Computed values

crystal, symmetry, method, E_coh (RPA) [eV atom⁻¹], ΔEf^RPA [eV atom⁻¹]
Mg3(BO3)2, Pnnm, the RPA on formation and cohesion (on r2SCAN's orbitals), 5.68, -2.95